Calculated properties

| Formula | Symmetry | Theory | Remark | Result |
|---|---|---|---|---|
| AgBa₂O₄ | #139 | r2SCAN | metallic, and in good metals electrons carry most of the heat | κe (Wiedemann–Franz, 300 K) 26 W/m·K; Pugh's ductility index (B/G) 2.05; speed of sound (longitudinal) 5.04 km/s; sound velocity vT (shear mode) 2.74 km/s; average sound speed v_avg 3.06 km/s; Debye temperature θD 360 K; amorphous limit of the lattice thermal conductivity 0.92 W/m·K |
| YZrP2 | R-3m | r2SCAN | metallic, and in good metals electrons carry most of the heat | κe (Wiedemann–Franz, 300 K) 34 W/m·K; Pugh's ductility index (B/G) 1.54; speed of sound (longitudinal) 6.61 km/s; sound velocity vT (shear mode) 3.90 km/s; average sound speed v_avg 4.32 km/s; Debye temperature θD 471 K; amorphous limit of the lattice thermal conductivity 1.1 W/m·K |
| Sc3P2 | Pnma | r2SCAN | metallic, and in good metals electrons carry most of the heat | κe (Wiedemann–Franz, 300 K) 11 W/m·K; Pugh's ductility index (B/G) 1.56; speed of sound (longitudinal) 7.32 km/s; sound velocity vT (shear mode) 4.30 km/s; average sound speed v_avg 4.77 km/s; Debye temperature θD 533 K; amorphous limit of the lattice thermal conductivity 1.2 W/m·K |
| TaRh | P4/mmm | r2SCAN | metallic, and in good metals electrons carry most of the heat | electronic contribution to the thermal conductivity (WF law, PBEsol, 300 K) 59 W/m·K; Pugh's ductility index (B/G) 2.91; speed of sound (longitudinal) 4.98 km/s; sound velocity vT (shear mode) 2.42 km/s; average sound speed v_avg 2.72 km/s; Debye temperature θD 324 K; amorphous limit of the lattice thermal conductivity 0.88 W/m·K |